Er7Au2Te2 (space group C2/m) was studied in r²SCAN, where its elastic shear modulus equals 37.2 GPa, its Young's modulus of elasticity equals 94.0 GPa, its ν equals 0.27, its calculated density equals 10.2 g/cm^3, its bulk modulus (K) equals 66.6 GPa and its universal elastic anisotropy (AU) equals 0.11.

Within r²SCAN+rVV10, AuS (space group C2/m) is found to have an elastic shear modulus of 16.3 GPa, a Young's modulus of elasticity of 42.8 GPa, a ν of 0.31, a calculated density of 8.99 g/cm^3, a bulk modulus (K) of 32.8 GPa and a universal elastic anisotropy (AU) of 6.1.